First-principles data

crystal, symmetry, functional, result
PdMg4, "I41/a, No. 88", DFT (r2SCAN), electric field gradient (EFG) Vzz at magnesium nuclei 1.53 ×10²¹ V/m²; ηQ(Mg) 0.16; abs(CQ) for Mg 7.34 MHz; highest Mg NQR frequency 2.19 MHz
Ni2Fe5Nb4Si (10-1), "C2/m, No. 12", DFT (r2SCAN), surface energy per unit area 2.68 J/m2